{"formula": "Rb₂Fe₃U₂O₁₀", "sg": "P1, #1", "xc": "r2SCAN+U", "unit cell volume [Å³]": 254.3, "number of atoms in the cell": 17, "volume per atom [Å³]": 14.96}
{"formula": "Ba2BiF4", "sg": "R3m", "xc": "r2SCAN+rVV10", "unit cell volume (hexagonal axes, 42 atoms) [Å³]": 956.3}
{"formula": "Heusler LiAg₂In", "sg": "Fm3̄m, #225", "xc": "r2SCAN+SOC", "unit cell volume (Z = 4) [Å³]": 283.5}
{"formula": "Sc2Ir12Si7", "sg": "P-6", "xc": "r2SCAN meta-GGA", "unit cell volume (Z = 1) [Å³]": 306.6}
{"formula": "WMo₂Si₆", "sg": "C222, #21", "xc": "r2SCAN meta-GGA", "unit cell volume (Z = 2) [Å³]": 239.6}
{"formula": "HfZrO4", "sg": "I41/a", "xc": "DFT (PBEsol)", "unit cell volume [Å³]": 262.7, "number of atoms in the cell": 24}
{"formula": "NbMn₆O₁₂", "sg": "R3̄, #148", "xc": "PBE+U", "unit cell volume (hexagonal axes) [Å³]": 616.2, "number of formula units Z": 3, "volume per atom [Å³]": 10.81}
{"formula": "YAl3N4", "sg": "Pm", "xc": "PET-MAD-S 1.6+D3(BJ) (machine-learned potential)", "unit cell volume (8 atoms) [Å³]": 96.41}
{"formula": "mercuric sulfide (HgS)", "sg": "P4₂/mnm, #136", "xc": "r2SCAN meta-GGA", "unit cell volume [Å³]": 218.7, "number of atoms in the cell": 8}
{"formula": "Zr₂TiSe₆", "sg": "P3̄1m, #162", "xc": "GFN1-xTB (tight binding)", "remark": "doubtful: it relaxed to a cell whose proportions differ from the given one's by over 8%", "unit cell volume [Å³]": 203.1, "number of formula units Z": 1}
{"formula": "AgGaTeSe", "sg": "I2₁2₁2₁, #24", "xc": "r2SCAN+rVV10", "unit cell volume (16 atoms) [Å³]": 436.2, "volume per atom [Å³]": 27.26}
{"formula": "bct Sn", "sg": "I4/mmm", "xc": "GFN1-xTB (tight binding)", "unit cell volume (2 atoms) [Å³]": 39.54, "volume per atom [Å³]": 19.77}
{"formula": "FeCo₃B₂", "sg": "Fmm2, #42", "xc": "r2SCAN meta-GGA", "unit cell volume (24 atoms) [Å³]": 209.7}
{"formula": "KAuCl₂", "sg": "P6₃/mmc, #194", "xc": "PET-OMAD-S (machine-learned potential)", "unit cell volume [Å³]": 298.5, "number of atoms in the cell": 8}
{"formula": "barium carbonate (BaCO₃)", "sg": "C2/m, #12", "xc": "SevenNet-l3i5 (machine-learned potential)", "unit cell volume (20 atoms) [Å³]": 328.1}
{"formula": "B₃P₂As", "sg": "P3m1, #156", "xc": "PET-OMat-S (machine-learned potential)", "unit cell volume (Z = 1) [Å³]": 74.91, "volume per atom [Å³]": 12.49}
{"formula": "YCd₄BiO₄", "sg": "P4/mmm, #123", "xc": "PET-OMat-S (machine-learned potential)", "unit cell volume [Å³]": 191.4, "number of atoms in the cell": 10, "volume per atom [Å³]": 19.14}
{"formula": "Fe₂Ge", "sg": "P6₃/mmc, #194", "xc": "DFT (PBEsol)", "unit cell volume [Å³]": 70.78, "number of formula units Z": 2}
{"formula": "SrAl2Te4", "sg": "P4/nbm", "xc": "DFT (PBEsol)", "unit cell volume [Å³]": 445.8, "number of atoms in the cell": 14, "volume per atom [Å³]": 31.84}
{"formula": "Ca6CrSO7", "sg": "F-43m", "xc": "CHGNet 0.3.0 (machine-learned potential)", "unit cell volume (60 atoms) [Å³]": 942.5}
{"formula": "Na4ScRh3O8", "sg": "R-3m", "xc": "r2SCAN meta-GGA", "unit cell volume (hexagonal axes) [Å³]": 523.7, "number of formula units Z": 3}
{"formula": "LuRu2BP", "sg": "Cmcm", "xc": "HSE06 hybrid DFT", "unit cell volume [Å³]": 288.8, "number of formula units Z": 4}
{"formula": "Pb2Zr3O8", "sg": "C2/m", "xc": "r2SCAN meta-GGA", "unit cell volume (26 atoms) [Å³]": 417.3}
{"formula": "Hf₂ZrS₄Se₂", "sg": "P3m1, #156", "xc": "DFT-LDA", "unit cell volume (9 atoms) [Å³]": 195.5}
{"formula": "FeRhPtAl", "sg": "Pmmm, #47", "xc": "DFT (PBEsol)", "unit cell volume [Å³]": 54.02, "number of formula units Z": 1}
{"formula": "WCrB₈", "sg": "C2/m, #12", "xc": "PET-OMat-S (machine-learned potential)", "unit cell volume [Å³]": 161.1, "number of atoms in the cell": 20}
{"formula": "PbBi2Te2", "sg": "P-3m1", "xc": "r2SCAN+rVV10", "unit cell volume [Å³]": 519.6, "number of atoms in the cell": 15}
{"formula": "TlBiSeTe", "sg": "R3m, #160", "xc": "DFT-LDA", "unit cell volume (hexagonal axes) [Å³]": 358.6, "number of atoms in the cell": 12}
{"formula": "Ag₅NiSn₂", "sg": "Pmm2, #25", "xc": "RPBE", "unit cell volume (Z = 1) [Å³]": 153.1}
{"formula": "CoPt₂Pd", "sg": "R3̄m, #166", "xc": "PET-OMat-S (machine-learned potential)", "unit cell volume (hexagonal axes) [Å³]": 174.3, "number of atoms in the cell": 12, "volume per atom [Å³]": 14.53}
{"formula": "Mg₄FeO₅", "sg": "I4/m, #87", "xc": "r2SCAN+U", "unit cell volume (20 atoms) [Å³]": 190.0, "volume per atom [Å³]": 9.500}
{"formula": "Bi₃SbTe₆", "sg": "R3m, #160", "xc": "HSE06 hybrid DFT", "unit cell volume (hexagonal axes) [Å³]": 1074, "number of atoms in the cell": 30, "volume per atom [Å³]": 35.79}